{"formula": "hexagonal LuScH2Br4", "sg": "P-6m2", "xc": "rev-vdW-DF2", "unit cell volume (8 atoms) [Å³]": 160.7, "volume per atom [Å³]": 20.09}
{"formula": "trigonal Cd3HgS2Te2", "sg": "P3m1", "xc": "LDA", "volume of the unit cell (8 atoms) [Å³]": 231.2}
{"formula": "orthorhombic PbBi2O4Br2", "sg": "Cmce", "xc": "r2SCAN+rVV10", "cell volume (36 atoms) [Å³]": 744.1}
{"formula": "K2Li4BiSb", "sg": "Pmm2", "xc": "MACE-MPA-0 (machine-learned potential)", "volume of the conventional unit cell [Å³]": 229.7, "number of atoms in the cell": 8}
{"formula": "rhombohedral Sc2PbS4", "sg": "R-3m", "xc": "r2SCAN+D3(BJ)", "cell volume (hexagonal axes) [Å³]": 535.9, "number of formula units Z": 3}
{"formula": "orthorhombic VMnIrCo", "sg": "Pmmm", "xc": "PBEsol", "conventional cell volume [Å³]": 47.61, "number of formula units Z": 1}
{"formula": "LiMg2InO4", "sg": "P4/mmm", "xc": "r2SCAN+rVV10", "volume of the unit cell [Å³]": 78.72, "number of atoms in the cell": 8, "volume per atom [Å³]": 9.840}
{"formula": "tetragonal HfTiZn", "sg": "P4/nmm", "xc": "HSE06", "volume of the conventional unit cell (Z = 2) [Å³]": 108.4}
{"formula": "tetragonal In4Sb3Se", "sg": "I-42m", "xc": "r2SCAN+SOC", "unit cell volume [Å³]": 561.0, "number of atoms in the cell": 16, "volume per atom [Å³]": 35.06}
{"formula": "rhombohedral Mg2Cu3P", "sg": "R-3m", "xc": "r²SCAN", "volume of the conventional unit cell (hexagonal axes) [Å³]": 250.4, "number of atoms in the cell": 18}
{"formula": "Sc5Pt4Li", "sg": "P4/mmm", "xc": "PBEsol", "cell volume [Å³]": 177.8, "number of atoms in the cell": 10, "volume per atom [Å³]": 17.78}
{"formula": "Cs2MgAuAs", "sg": "Cmcm", "xc": "r²SCAN", "volume of the unit cell [Å³]": 686.8, "number of formula units Z": 4, "volume per atom [Å³]": 34.34}
{"formula": "tetragonal NiPd2", "sg": "I4/mmm", "xc": "r²SCAN", "cell volume [Å³]": 81.72, "number of atoms in the cell": 6, "volume per atom [Å³]": 13.62}
{"formula": "orthorhombic GdPtSi2", "sg": "Immm", "xc": "PBE+U", "volume of the conventional unit cell (32 atoms) [Å³]": 590.4}
{"formula": "monoclinic Y5Sc3C2N2S4", "sg": "Cm", "xc": "PBEsol", "cell volume V (32 atoms) [Å³]": 528.6, "volume per atom [Å³]": 16.52}
{"formula": "Sc3As2", "sg": "R-3m", "xc": "r²SCAN", "volume of the conventional unit cell (hexagonal axes, Z = 6) [Å³]": 673.7}
{"formula": "trigonal V2WI12", "sg": "P-31m", "xc": "r2SCAN+rVV10", "unit-cell volume (15 atoms) [Å³]": 534.8}
{"formula": "tetragonal Ti2NbGe2", "sg": "P4/mbm", "xc": "PBEsol", "cell volume V [Å³]": 157.9, "number of atoms in the cell": 10}
{"formula": "triclinic K2ZnCr4O14·2H2O", "sg": "P-1", "xc": "r²SCAN", "cell volume [Å³]": 362.3, "number of formula units Z": 1}
{"formula": "monoclinic Cu2Ge2Te3", "sg": "Cm", "xc": "r2SCAN+rVV10", "unit cell volume (28 atoms) [Å³]": 724.1}
{"formula": "tetragonal Zn2Bi", "sg": "I41/amd", "xc": "PET-MAD-S 1.6 (machine-learned potential)", "cell volume [Å³]": 242.8, "number of atoms in the cell": 12, "volume per atom [Å³]": 20.23}
{"formula": "Li4Al3Ge3O12Cl", "sg": "P-43n", "xc": "r²SCAN", "unit cell volume [Å³]": 633.9, "number of formula units Z": 2}
{"formula": "monoclinic Zn3SeS2", "sg": "Cc", "xc": "LDA", "volume of the unit cell (Z = 4) [Å³]": 472.6}
{"formula": "rock-salt yttrium nitride", "sg": "Fm-3m", "xc": "rev-vdW-DF2", "unit-cell volume [Å³]": 117.0, "number of formula units Z": 4, "volume per atom [Å³]": 14.63}
{"formula": "tetragonal Y4GaS3", "sg": "I4/mmm", "xc": "r²SCAN", "unit cell volume (16 atoms) [Å³]": 358.1}
{"formula": "rhombohedral Ti2TaMo2", "sg": "R-3m", "xc": "SCAN+rVV10", "unit cell volume (hexagonal axes, Z = 3) [Å³]": 242.2}
{"formula": "rhombohedral K4BeBi2", "sg": "R-3m", "xc": "WC", "unit cell volume (hexagonal axes, 21 atoms) [Å³]": 863.9, "volume per atom [Å³]": 41.14}
{"formula": "tetragonal Ir2CoZn", "sg": "P4mm", "xc": "PBEsol", "cell volume (Z = 1) [Å³]": 51.62, "volume per atom [Å³]": 12.91}
{"formula": "trigonal Zr11Rh4B25", "sg": "P-3m1", "xc": "r²SCAN", "unit-cell volume [Å³]": 416.8, "number of formula units Z": 1}
{"formula": "monoclinic ZrV3Rh6", "sg": "P21/m", "xc": "r²SCAN", "unit cell volume (20 atoms) [Å³]": 286.2}
{"formula": "monoclinic Al2SSe2", "sg": "Cc", "xc": "PBEsol", "cell volume V [Å³]": 472.3, "number of atoms in the cell": 20}
{"formula": "Sr2ZrFeO6", "sg": "Fm-3m", "xc": "PBE", "unit cell volume [Å³]": 500.6, "number of formula units Z": 4}